First-principles data

Within OFR2, Sn2PdNi2 (P3m1, #156) is found to have a unit cell volume of 80.39 Å³ and a number of atoms in the cell of 5.

Within r²SCANh, AlZnAsS (Pmn21, #31) is found to have a unit cell volume of 508.3 Å³ and a number of atoms in the cell of 24.

Co5PdNi2 (R3m) was studied in PBEsol, where its unit cell volume (hexagonal axes, Z = 3) equals 265.3 Å³.

KTlSn2Br6 (R3) was studied in PBEsol, where its unit cell volume (hexagonal axes) equals 1084 Å³ and its number of atoms in the cell equals 30.